| crystal | space group | method | mean first-shell distance ⟨R⟩ for the S site [Å] |
|---|---|---|---|
| Sc2BiSbS6 | Cm | r2SCAN+D3(BJ) | 2.711 |